Task: estimate the GGA-PBEsol result for In3MgO (Pm-3m) (fixed MgY3O cell).
Answer: D(E) averaged from about 0.2 eV below to about 0.2 eV above E_F 0.438 states/eV per atom

Q: What does MS-PBEl give for S6Ta3W (R3) (+1.6% [11-20] uniaxial strain)?
A: The D(E) averaged from about 0.2 eV below to about 0.2 eV above E_F is 0.516 states/eV per atom.